First-principles data

* L12 MnPt3: PET-OMat-S (machine-learned potential) volume of the conventional unit cell (Z = 1) 60.36 Å³
* Ga2 Mn1 Ni9 (P4/mmm): DFT (PBE) cell volume 136.0 Å³, number of atoms in the cell 12
* C1 Ge1 Si2 (Cm): DFT (PBE) volume of the conventional unit cell (Z = 4) 244.3 Å³
* Nb1 Os6 W1 (P-3m1): SG4 unit cell volume 232.1 Å³, number of formula units Z 2
* Tb2Ni2Al (Immm): DFT (r2SCAN) volume of the unit cell 186.0 Å³, number of formula units Z 2, volume per atom 18.60 Å³
* Hg3 Mg2 S5 (I-4m2): DFT (r2SCAN) unit-cell volume 492.5 Å³, number of formula units Z 2
* ScRuSn5 (P4/mmm): PET-OMat-S (machine-learned potential) unit cell volume 164.1 Å³, number of atoms in the cell 7
* C3 W1 Zr2 (I4/mmm): MACE-MPA-0 (machine-learned potential) volume of the conventional unit cell (Z = 2) 144.9 Å³
* Ge2 Sc2 Se5 (P-3m1): rev-vdW-DF2 cell volume V (9 atoms) 211.3 Å³
* Ni3 Pd1 Rh8 Ti4 (I4/mmm): DFT (r2SCAN) cell volume (Z = 2) 430.5 Å³
* Cu1 Rb1 Se1 (P63/mmc): HSE12 unit cell volume 157.8 Å³, number of formula units Z 2
* diaspore (AlO(OH)): optB88-vdW unit cell volume (16 atoms) 120.0 Å³